{"formula": "Ta2WCu", "case": "(110) film, about 9 Å thick, with Pt for the outermost Cu", "xc": "HSE", "theoretical band gap [eV]": 0.00}
{"formula": "wurtzite-stannite Cu2CdGeS4", "sg": "Pmn21", "case": "Ge on Cu's site", "xc": "r²SCAN with HSE06 band edges", "remark": "further charges may be stable", "transition level above valence band (+2/+1) [eV]": 0.07, "transition level below conduction band (+2/+1) [eV]": 1.60, "transition level above valence band (+1/0) [eV]": 1.65, "transition level below conduction band (+1/0) [eV]": 0.02}
{"formula": "MnNiP", "sg": "#189", "xc": "r²SCAN", "log moment slope with log volume": 1.08, "hydrostatic bulk modulus [GPa]": 141}
{"formula": "RbNaFe₂Cl₆", "sg": "#15", "xc": "r²SCAN+U+rVV10", "field gradient Vzz (Rb) [×10²¹ V/m²]": 1.57, "field gradient's asymmetry (Rb)": 0.35, "quadrupole coupling size (Rb) [MHz]": 5.07, "highest NQR line (Rb) [MHz]": 2.59, "field gradient Vzz (Na) [×10²¹ V/m²]": 0.20, "field gradient's asymmetry (Na)": 0.76}
{"formula": "RbDyO2", "sg": "R-3m", "xc": "GGA-PBEsol", "remark": "doubtful: the average over energy may be far from the value at the Fermi level itself, and can even change the other way", "density of states within about 0.2 eV of the Fermi level [states/eV per atom]": 1.257}
{"formula": "In3Ga7", "sg": "C2/m", "xc": "r²SCAN", "density [g/cm³]": 6.53}
{"formula": "Hf₂ZrSeTe₅", "sg": "#156", "case": "at 6 GPa", "xc": "r²SCAN+D3(BJ)", "volume [Å³ per atom]": 25.9}
{"formula": "rhombohedral Sr₂NBr(101̄4)/cubic GaSb(110) junction", "xc": "r²SCAN+rVV10 with HSE06 band edges", "valence offset (film less substrate) [eV]": -0.98, "conduction offset (film less substrate) [eV]": 1.28}
{"formula": "BaMgO₂", "sg": "#63", "case": "antisite Ba on the Mg sublattice (Ba(Mg))", "xc": "r²SCAN with HSE06 band edges", "emission width at 300 K (electron capture at charge +1) [eV]": 0.56}
{"formula": "CrPt₉Au₂", "sg": "#123", "case": "lattice fixed to that of CrPt₉Cu₂", "xc": "GGA-PBEsol", "spin polarisation near the Fermi level [%]": 16.74}
{"formula": "K₅CuPoO₂", "sg": "#123", "case": "T/K = 300", "xc": "r²SCAN+rVV10", "lattice thermal conductivity [W/(m K)]": 1.7, "isotopically pure lattice thermal conductivity [W/(m K)]": 1.7, "lattice thermal conductivity in 100 nm grains [W/(m K)]": 1.3, "lattice thermal diffusivity [mm²/s]": 1.3, "isochoric heat capacity [MJ/(m³ K)]": 1.34, "heat capacity weighted anharmonic linewidth percent of frequency": 3.1}
{"formula": "Al₈NP₇", "sg": "#115", "case": "at 1.5 GPa", "xc": "r²SCAN", "lowest optical phonon at the zone centre (negative if imaginary) [cm⁻¹]": 132.2, "mean lattice thermal conductivity at 300 K [W/(m K)]": 55.55, "lattice thermal conductivity across the c axis at 300 K [W/(m K)]": 55.84, "lattice thermal conductivity along the c axis at 300 K [W/(m K)]": 54.96, "mean lattice thermal conductivity at 300 K with a single isotope of each element [W/(m K)]": 55.55}
{"formula": "TiO₂", "sg": "#194", "xc": "SevenNet-l3i5+D3(BJ) (machine-learned potential)", "formation energy [eV per atom]": -2.91, "measured": "TiO2 (rutile, P42/mnm): formation enthalpy = -225 kcal/mol (298 K)"}
{"formula": "Ni₇Sn", "sg": "#225", "xc": "r²SCAN", "net magnetic moment [μB per atom]": 0.48}
{"formula": "Ti₃Mn₅B₂", "sg": "#127", "xc": "r²SCAN", "mean Bader charge (Ti) [e]": 1.23, "mean Bader charge (Mn) [e]": -0.28, "mean Bader charge (B) [e]": -1.15}
{"formula": "FePt₂Zn", "sg": "#139", "xc": "r²SCAN with spin–orbit coupling", "orbital moments (spins along c, Zn) [μB]": -0.002, "orbital moments (spins along a, Zn) [μB]": 0.000}